{"formula": "Ni5VAs", "sg": "P4/mmm", "xc": "r2SCAN meta-GGA", "remark": "another spin order may be lower", "magnetic moment per formula unit [μB]": 1.38}
{"formula": "gamma-TiAl", "sg": "P4/mmm", "xc": "BEEF-vdW", "total spin moment [μB/formula unit]": 0.00}
{"formula": "MnRu3Al2", "sg": "P4/mmm", "xc": "GGA-PBEsol", "remark": "not the ground state", "magnetic moment [μB/formula unit]": 2.15}
{"formula": "Al2NiFe", "sg": "Pmmm", "xc": "r2SCAN meta-GGA", "magnetic moment [μB/formula unit]": 0.00}